First-principles data

We ran r2SCAN+rVV10 with HSE06 band edges on N_As in CdAs₂ in I4₁22 (in the growth that favours it most) and found that its E_form at the VBM (q = +2) is 2.79 eV, its E_form at the VBM (q = +1) is 2.64 eV, its E_form at the VBM (q = 0) is 2.54 eV, its E_form at the VBM (q = -1) is 4.13 eV and its E_form at the VBM (q = -2) is 5.41 eV.
When V_O in BiSnSbO₆ in P312 (in the growth that favours it most) is calculated with r2SCAN with HSE06 band edges (remark: further charges may be stable), the E_form at the VBM (q = +2) is -1.50 eV, the E_form at the VBM (q = +1) is 0.17 eV, the E_form at the VBM (q = 0) is 1.51 eV, the E_form at the VBM (q = -1) is 4.57 eV and the E_form at the VBM (q = -2) is 7.50 eV.